Calculated properties

[PBEsol] Rb4HCl2Br (#10), +1% uniaxial strain along [100], other dimensions held: lowest ω_opt(Γ) (< 0 if imaginary) = 36.27 cm^-1
[PBEsol] GaAl5P5As (#8), -2% biaxial strain in the (001) plane: lowest ω_opt(Γ) (< 0 if imaginary) = 76.32 cm^-1, mean electronic dielectric constant ε∞ = 8.862, mean long-wavelength refractive index = 2.977
[HSE06] Ti2W2C3 (#12): lowest ω_opt(Γ) (< 0 if imaginary) = 138.7 cm^-1
[r2SCAN] Ba2V3O9 (#4), +1% biaxial strain in the (001) plane: lowest ω_opt(Γ) (< 0 if imaginary) = 46.75 cm^-1
[SevenNet-l3i5 (machine-learned potential)] Nb5Mo3 (#123): lowest ω_opt(Γ) (< 0 if imaginary) = 48.19 cm^-1
[MACE-MPA-0 (machine-learned potential)] Ag2HgGeS4 (#82): lowest ω_opt(Γ) (< 0 if imaginary) = 28.49 cm^-1
[PET-OMat-S (machine-learned potential)] CoCuAu8 (#65) (remark: not the ground state; doubtful: it relaxed to a cell whose proportions differ from the given one's by over 8%): lowest ω_opt(Γ) (< 0 if imaginary) = 49.50 cm^-1
[r2SCAN] SrMgPdGe2 (I-4m2), +4.5% shear strain between [100] and [001]: lowest ω_opt(Γ) (< 0 if imaginary) = 84.79 cm^-1